Calculated properties

r²SCAN gives Cd4 Ni2 Pt1 (R-3m, #166) a cell volume (hexagonal axes, Z = 3) of 398.0 Å³ and a volume per atom of 18.95 Å³. r²SCAN gives Ca2MgPt3 (R-3m) a cell volume (hexagonal axes) of 343.3 Å³ and a number of formula units Z of 3. HSE gives beta-gallium sesquioxide a cell volume (Z = 4) of 210.6 Å³. r²SCAN+rVV10 gives PbIn2PaBr8 (P2/m) a cell volume (Z = 1) of 452.9 Å³. r²SCAN gives Li1 N5 Ta3 Ti1 (Pmm2, #25) a cell volume (20 atoms) of 200.0 Å³. GGA-PBEsol gives Ba1 Bi4 Ca1 Mg4 (Cmmm, #65) a cell volume (20 atoms) of 605.0 Å³. PET-MAD-S 1.6 (machine-learned potential) gives Cu1 Mg3 Sr6 Zn2 (Cmmm, #65) a cell volume (Z = 2) of 778.3 Å³. r²SCAN predicts that Cr1 Cu47 Sn16 (Cm, #8) has a cell volume (128 atoms) of 1807 Å³. rSCAN gives O1 Rb1 (Immm, #71) a cell volume (8 atoms) of 176.0 Å³. r²SCAN+D3(BJ)-ATM predicts that Al1 C2 P1 V4 (P-6m2, #187) has a cell volume of 90.78 Å³, a number of atoms in the cell of 8 and a volume per atom of 11.35 Å³. r²SCAN predicts that Ca1 Ni4 Y1 (R-3m, #166) has a cell volume (hexagonal axes) of 542.5 Å³, a number of atoms in the cell of 36 and a volume per atom of 15.07 Å³. GGA-PBE gives Cs3Cu2AuZr3N6 (C222) a cell volume of 637.4 Å³, a number of formula units Z of 2 and a volume per atom of 21.25 Å³. r²SCAN+rVV10 gives C5H12F5N2P (Cc) a cell volume of 835.0 Å³ and a number of formula units Z of 4. PET-OMAD-S (machine-learned potential) gives Sc6 Si1 Sn2 Te3 (C2/m, #12) a cell volume of 571.7 Å³ and a number of atoms in the cell of 24. r²SCAN gives Ba1 Ge2 Rh1 Si1 (Fmm2, #42) a cell volume (20 atoms) of 411.9 Å³. PBEsol+D3(BJ) predicts that CsHg2TlTe4 (I222) (remark: doubtful: it relaxed to a cell whose proportions differ from the given one's by over 8%) has a cell volume (16 atoms) of 566.2 Å³. HSE predicts that Bi2NiO6 (P42/mnm) has a cell volume (18 atoms) of 223.9 Å³. r²SCAN gives Ge3 Li2 Pr2 (Cmcm, #63) a cell volume (28 atoms) of 587.7 Å³ and a volume per atom of 20.99 Å³. GGA-PBEsol predicts that La1 Na1 O6 Zr2 (I-42m, #121) has a cell volume of 269.1 Å³ and a number of atoms in the cell of 20. GGA-PBEsol predicts that Ta1 Ti1 W2 (P4mm, #99) has a cell volume (Z = 1) of 64.62 Å³. HSE gives Sn1 Zn2 (Fm-3m, #225) a cell volume of 263.7 Å³ and a number of atoms in the cell of 12. r²SCAN predicts that petedunnite (CaZnSi2O6) (C2/c) has a cell volume (Z = 4) of 444.0 Å³. r²SCAN predicts that Hf2MnIr (P4/mmm) has a cell volume of 66.00 Å³, a number of formula units Z of 1 and a volume per atom of 16.50 Å³. MACE-MPA-0 (machine-learned potential) predicts that Ag1 Zn5 (P-62m, #189) has a cell volume (6 atoms) of 91.26 Å³.